{"formula": "amorphous AlN", "case": "interstitial K, mean over sites, Fermi level at the valence band's top, against bcc K", "xc": "r²SCAN", "remark": "the same calculation in HSE06 failed its lab check in oxides; a learned potential made the glass", "formation energy in charge state +1 [eV]": 1.37, "formation energy in charge state 0 [eV]": 3.66}
{"formula": "amorphous La0.1818Hf0.1818O0.6364", "case": "carbon substituting for oxygen (CO), site-averaged, EF at VBM, referenced to graphite and molecular O2", "xc": "r²SCAN", "remark": "the same calculation in HSE06 failed its lab check; a learned potential made the glass", "formation energy in charge state +2 [eV]": 3.68, "formation energy in charge state +1 [eV]": 5.80, "formation energy in charge state 0 [eV]": 8.40, "formation energy in charge state -1 [eV]": 11.09, "formation energy in charge state -2 [eV]": 13.73}
{"formula": "amorphous La0.4O0.6", "case": "hydrogen at an interstitial site (H_{i}), averaged over sites, EF = E_VBM, relative to H2 molecules", "xc": "r²SCAN", "remark": "the same calculation in HSE06 failed its lab check; a learned potential made the glass", "formation energy in charge state +1 [eV]": -2.44, "formation energy in charge state 0 [eV]": 0.96, "formation energy in charge state -1 [eV]": 2.48}
{"formula": "amorphous Al0.4286N0.1429O0.4286", "case": "carbon substituting for oxygen (CO), site-averaged, EF at VBM, referenced to graphite and molecular O2", "xc": "r²SCAN", "remark": "the same calculation in HSE06 failed its lab check in oxides; a learned potential made the glass", "formation energy in charge state +2 [eV]": 5.95, "formation energy in charge state +1 [eV]": 7.11, "formation energy in charge state 0 [eV]": 8.56, "formation energy in charge state -1 [eV]": 10.36, "formation energy in charge state -2 [eV]": 12.72}
{"formula": "amorphous Si0.3636N0.1818O0.4545", "case": "carbon at an interstitial site (C_{i}), site average, EF − EV = 0, C reference: graphite", "xc": "r²SCAN", "remark": "the same calculation in HSE06 failed its lab check in oxides; a learned potential made the glass", "formation energy in charge state +2 [eV]": 1.82, "formation energy in charge state +1 [eV]": 2.53, "formation energy in charge state 0 [eV]": 3.22, "formation energy in charge state -1 [eV]": 6.25, "formation energy in charge state -2 [eV]": 10.25}
{"formula": "amorphous Al0.25Hf0.125O0.625", "case": "chlorine at an interstitial site (Cl_{i}), averaged over sites, EF = E_VBM, relative to Cl2 molecules", "xc": "HSE06", "remark": "this method failed its lab check; a learned potential made the glass", "formation energy in charge state +1 [eV]": 0.00, "formation energy in charge state 0 [eV]": 1.80, "formation energy in charge state -1 [eV]": 3.16}
{"formula": "amorphous Ta0.2857O0.7143", "case": "nitrogen at an interstitial site (N_{i}), averaged over sites, EF = E_VBM, relative to N2 molecules", "xc": "HSE06", "remark": "this method failed its lab check; a learned potential made the glass", "formation energy in charge state +1 [eV]": 1.03, "formation energy in charge state 0 [eV]": 3.50, "formation energy in charge state -1 [eV]": 6.59, "formation energy in charge state -2 [eV]": 9.94, "formation energy in charge state -3 [eV]": 12.37}